First-principles data

1. RbH2PO3Se [Cm]: r2SCAN meta-GGA ΔE(VB1–VB2) 0.00 eV